Calculated properties

Al8Rh2Mn (Immm, No. 71) by r²SCAN → magnetization M 0.00 Bohr magnetons per atom
VCl3 (P-31m, No. 162) by rVV10 → magnetization M 0.50 Bohr magnetons per atom
NiSe2O5 (Pbcn, No. 60) by r²SCAN+U → magnetization M 0.00 Bohr magnetons per atom
Ce2O2S (P-3m1, No. 164), using the Sm2O2S cell parameters by HSE06 → magnetization M 0.40 Bohr magnetons per atom
CrAlNa2O4 (P2/m, No. 10) by r²SCAN+U → magnetization M 0.00 Bohr magnetons per atom
Ru3La3Sr8O21 (P1, No. 1) by r²SCAN → magnetization M 0.00 Bohr magnetons per atom
Cs3Au3Bi2 (C2/m) by r²SCAN → magnetization M 0.00 Bohr magnetons per atom
PtTl2SiS4 (I4/mcm, No. 140) by r²SCAN+rVV10 → magnetization M 0.00 Bohr magnetons per atom
In2ZnO4 (P4_122, No. 91) by r²SCAN → magnetization M 0.00 Bohr magnetons per atom
CuWSi2 (P4/mmm, No. 123) by r²SCAN → magnetization M 0.00 Bohr magnetons per atom
Pt4VMnTa2 (Cmmm, No. 65) by HISS → magnetization M 0.54 Bohr magnetons per atom
NiMgCa2Ba (P4/mmm, No. 123) by r²SCAN → magnetization M 0.15 Bohr magnetons per atom
Ga3AuNi4 (Cmmm, No. 65) by r²SCAN → magnetization M 0.00 Bohr magnetons per atom
Ra2P2S6 (P2_1/c, No. 14) by r²SCAN → magnetization M 0.00 Bohr magnetons per atom
Ba2Cu2PtO6 (Cm) by r²SCAN+U → magnetization M 0.00 Bohr magnetons per atom
MoAlO4 (Cmmm, No. 65) by r²SCAN → magnetization M 0.00 Bohr magnetons per atom
Mn3Br7Cl (P3m1, No. 156) by r²SCAN+U+rVV10 → magnetization M 1.18 Bohr magnetons per atom
Ce3ONSe2 (C2/m, No. 12) by r²SCAN → magnetization M 0.43 Bohr magnetons per atom
ZnAu2V (P4/mmm, No. 123) by r²SCAN → magnetization M 0.00 Bohr magnetons per atom
PbMoP2O8 (C2/c) by r²SCAN+U → magnetization M 0.00 Bohr magnetons per atom
TiAu2Ga (P4/mmm) by HSE06 → magnetization M 0.26 Bohr magnetons per atom
Co2AsP (P21/m) by r²SCAN → magnetization M 0.16 Bohr magnetons per atom
ScBO (R-3m, No. 166) by r²SCAN+rVV10 → magnetization M 0.00 Bohr magnetons per atom
Mn2BeMgTe4 (R3m, No. 160) by HSE06 (remark: not the ground state) → magnetization M 1.25 Bohr magnetons per atom
BiEu2Na3S6 (C2/m, No. 12) by r²SCAN+SOC → magnetization M 1.00 Bohr magnetons per atom
SnMnAg2S4 (I-4, No. 82) by r²SCAN → magnetization M 0.00 Bohr magnetons per atom
GaCoY (Pnma, No. 62) by r²SCAN → magnetization M 0.00 Bohr magnetons per atom
C1b SnPtMn by r²SCAN+D3 (remark: D3 may have made this false) → magnetization M 1.31 Bohr magnetons per atom [measured: saturation moment per atom 1.17 μB (C1b)]
Y2NiGa (P4/mmm) by r²SCAN → magnetization M 0.00 Bohr magnetons per atom
C6H4CuN2O10 (C2/c, No. 15) by r²SCAN+U+rVV10 → magnetization M 0.04 Bohr magnetons per atom
Ga2MnCr3 (P4mm, No. 99) by r²SCAN → magnetization M 0.09 Bohr magnetons per atom
CaMnS2O8 (P-3m1, No. 164) by r²SCAN+U → magnetization M 0.00 Bohr magnetons per atom